Calculated properties

With r²SCAN+rVV10, we obtain for a-Al2O3–SrO (39.9 mol% Al2O3, 60.1 mol% SrO) (remark: a learned potential made the glass) a mass density of 3.667 g cm⁻³, a modulus of elasticity in tension of 83.145 GPa, an average cation coordination number of 5.100, a mean bond distance of 2.216 Å and a ΔE_form of -3.234 eV per atom. Calculations on tetragonal Ba4KOSb3 (I4/mcm) (T = 300 K) with r²SCAN+rVV10 yield a frequency at 50% cumulative lattice thermal conductivity for 100 nm grains of 39 cm⁻¹ and a frequency at 90% cumulative lattice thermal conductivity for 100 nm grains of 134 cm⁻¹. Calculations on rhombohedral Cl6FeIn2Pb (R-3) (uniaxial [11-20] strain of -0.8%) with MACE-MPA-0 (machine-learned potential) yield a mean atomic volume of 29.4 Å³/atom. With r2SCAN meta-GGA, we obtain for orthorhombic Mo3TaTi2 (Cmmm) a lowest ω_opt(Γ) (< 0 if imaginary) of 119.5 cm⁻¹. With r2SCAN meta-GGA, we obtain for Ca2Au2Zn3 (C2/m) a R(450 nm) of 67 %, a R(550 nm) of 67 %, a R(633 nm) of 69 % and a R(650 nm) of 69 %. With DFT (PBEsol), we obtain for rhombohedral Cu3PbSn2 (R32) (in the Ir3Sn2Pb lattice) a lowest ω_opt(Γ) (< 0 if imaginary) of 45.42 cm⁻¹. With LDA+SOC, we obtain for SnGe4Si (Imm2) (at 4.5 GPa) a theoretical band gap of 0.00 eV. Calculations on trigonal HPaRhSb (P3m1) with r2SCAN meta-GGA yield an ab-plane hole mass of 1.6 m₀ and a hole effective mass along the c axis of 1.0 m₀. With r2SCAN meta-GGA, we obtain for tetragonal Fe2IrV (P4/mmm) an electric field gradient (EFG) Vzz at vanadium nuclei of 1.19 ×10²¹ V/m², an EFG asymmetry parameter η at the V site of 0.00, an absolute value of the nuclear quadrupole coupling constant of vanadium of 1.50 MHz, a highest V NQR frequency of 0.322 MHz and an electric field gradient (EFG) Vzz at iron nuclei of 0.72 ×10²¹ V/m². With PBEsol+DMFT, we obtain for orthorhombic GeMnSc (Pnma) (remark: not the ground state) a max. long-lived d moment (PM state) of 3.196 μB and a largest instantaneous d-shell magnetic moment of 3.430 μB. Calculations on BaScF5 (C2/c) with r2SCAN meta-GGA yield an absolute value of the nuclear quadrupole coupling constant of scandium of 20.8 MHz and a highest Sc NQR frequency of 4.06 MHz. Calculations on Na2CdSnSe4 (I-4) with r²SCAN+rVV10 yield a formation energy relative to the convex hull of 34 meV atom⁻¹, a cohesive energy of 3.09 eV per atom, a ρ of 4.17 g cm⁻³ and a formation energy with SOC of -0.858 eV per atom.